r²SCAN+rVV10 run on non-crystalline Te-Ge-S-Si (31 at.% Ge, 17 at.% S and 9 at.% Si, balance Te) (remark: a learned potential made the glass; this method failed its lab check; its conductivities tend to be low) finished: Allen-Feldman thermal conductivity (100 K) = 0.128 W/(m K), Allen-Feldman thermal conductivity (150 K) = 0.135 W/(m K), Allen-Feldman thermal conductivity (200 K) = 0.137 W/(m K), Allen-Feldman thermal conductivity (250 K) = 0.139 W/(m K), Allen-Feldman thermal conductivity (400 K) = 0.140 W/(m K), Allen-Feldman thermal conductivity (500 K) = 0.141 W/(m K)
MACE-MPA-0 (machine-learned potential) run on Mg5Au6Ga [Immm] finished: bulk modulus = 78 GPa
r²SCAN with HSE06 band edges run on Li2Ti6O13 [C2/m], interstitial O finished: unpaired electrons (charge +3) = 1, unpaired electrons (charge +2) = 0.00, unpaired electrons (charge +1) = 1, unpaired electrons (charge 0) = 0.00, unpaired electrons (charge -2) = 0.00
r²SCAN+DMFT at 600 K with a fixed double counting, paramagnetic run on Co3Zn4 [R-3m], double counting: fixed, bands: r2scan, kelvin: 600 finished: paramagnet's gap by DMFT = 0.0 eV, paramagnet's largest lasting local moment along one axis by DMFT = 0.54 μB, largest instantaneous local moment along one axis by DMFT = 1.48 μB
r²SCAN+rVV10 with HSE06 band edges run on InGaO3 (11-20)/AgCl (110) junction finished: valence offset (film less substrate) = -1.36 eV, conduction offset (film less substrate) = -0.420 eV
rev-vdW-DF2 run on GaAlO3 [R3m], at 1 GPa finished: lowest optical phonon at the zone centre (negative if imaginary) = 130.9 cm⁻¹, mean lattice thermal conductivity at 300 K = 5.644 W/(m K), lattice thermal conductivity across the c axis at 300 K = 5.409 W/(m K), lattice thermal conductivity along the c axis at 300 K = 6.112 W/(m K), mean lattice thermal conductivity at 300 K with a single isotope of each element = 5.659 W/(m K)
r2SCAN meta-GGA run on MgMnPt2 [I4/mmm] finished: interband ε2 (0.5 eV) = 29, interband ε2 (0.75 eV) = 51, interband ε2 (1 eV) = 63, interband ε2 (1.25 eV) = 39, interband ε2 (1.5 eV) = 34, interband ε2 (2 eV) = 23
r²SCAN+rVV10 run on Na2TlTbCl6 [R3] (remark: 4f levels left out) finished: energy above hull = 39 meV/atom, density = 3.73 g/cm³, formation energy with spin-orbit coupling = -2.155 eV/atom
r²SCAN+rVV10 run on non-crystalline gallium zirconium oxide (Ga0.83Zr0.17O1.585) (remark: a learned potential made the glass) finished: mean Born charge (Ga) = 3.01 e, mean Born charge (O) = -2.10 e, mean Born charge (Zr) = 4.88 e
r2SCAN meta-GGA run on Mg3HfIr4 [P4/mmm] finished: electrons per atom (filled shells, Hf 5d) = 3.1, band centre from the Fermi level (filled shells, Hf 5d) = -3.08 eV, electrons per atom (filled shells, Ir 5d) = 8.4, band centre from the Fermi level (filled shells, Ir 5d) = -2.34 eV
r2SCAN meta-GGA run on Ti3Ta4Nb4 [C2/m] finished: interband ε2 (3 eV) = 17, interband ε2 (5 eV) = 16
r2SCAN meta-GGA run on Rh3Ga [I4/mmm], (100) surface plane, 7.7 Å thick finished: work function = 4.85 eV